Computed values

## SnMoTi2 (space group P4/mmm)
r²SCAN results
σ_abs/V for a small spherical nanoparticle in water at λ = 400–700 nm: 11 μm²/μm³
σ_abs/V for a small spherical nanoparticle in water at λ = 700–1350 nm: 3.9 μm²/μm³

## Cu8ZnIn2 (space group Immm)
r²SCAN results
σ_abs/V for a small spherical nanoparticle in water at λ = 400–700 nm: 26 μm²/μm³
σ_abs/V for a small spherical nanoparticle in water at λ = 700–1350 nm: 1.4 μm²/μm³

## AgMg3Sr (space group P21/m)
r²SCAN results
σ_abs/V for a small spherical nanoparticle in water at λ = 400–700 nm: 20 μm²/μm³
σ_abs/V for a small spherical nanoparticle in water at λ = 700–1350 nm: 3.7 μm²/μm³

## Au7Zn2Ga2 (space group C2/m)
r²SCAN results
σ_abs/V for a small spherical nanoparticle in water at λ = 400–700 nm: 17 μm²/μm³
σ_abs/V for a small spherical nanoparticle in water at λ = 700–1350 nm: 3.6 μm²/μm³

## AuK3I (space group P21/m)
r2SCAN+rVV10 results
σ_abs/V for a small spherical nanoparticle in water at λ = 400–700 nm: 20 μm²/μm³
σ_abs/V for a small spherical nanoparticle in water at λ = 700–1350 nm: 18 μm²/μm³

## In2Cu3Ca (space group Cmcm)
r²SCAN results
σ_abs/V for a small spherical nanoparticle in water at λ = 400–700 nm: 20 μm²/μm³
σ_abs/V for a small spherical nanoparticle in water at λ = 700–1350 nm: 4.2 μm²/μm³

## GaBa2Sb2 (space group Ibam)
r2SCAN+rVV10 results
σ_abs/V for a small spherical nanoparticle in water at λ = 400–700 nm: 11 μm²/μm³
σ_abs/V for a small spherical nanoparticle in water at λ = 700–1350 nm: 5.5 μm²/μm³

## LaPt2GaGe (space group P4/nmm)
r²SCAN results
σ_abs/V for a small spherical nanoparticle in water at λ = 400–700 nm: 23 μm²/μm³
σ_abs/V for a small spherical nanoparticle in water at λ = 700–1350 nm: 7.2 μm²/μm³

## Mg3Ag8 (space group C2/m)
r²SCAN results
σ_abs/V for a small spherical nanoparticle in water at λ = 400–700 nm: 29 μm²/μm³
σ_abs/V for a small spherical nanoparticle in water at λ = 700–1350 nm: 0.79 μm²/μm³

## WPd2Ag (space group P4/mmm)
r²SCAN results
σ_abs/V for a small spherical nanoparticle in water at λ = 400–700 nm: 13 μm²/μm³
σ_abs/V for a small spherical nanoparticle in water at λ = 700–1350 nm: 4.5 μm²/μm³

## Ti3RhPdIn3 (space group P-6)
r²SCAN results
σ_abs/V for a small spherical nanoparticle in water at λ = 400–700 nm: 14 μm²/μm³
σ_abs/V for a small spherical nanoparticle in water at λ = 700–1350 nm: 4.3 μm²/μm³

## Ga3NiLa (space group I-4m2)
r²SCAN results
σ_abs/V for a small spherical nanoparticle in water at λ = 400–700 nm: 14 μm²/μm³
σ_abs/V for a small spherical nanoparticle in water at λ = 700–1350 nm: 7.2 μm²/μm³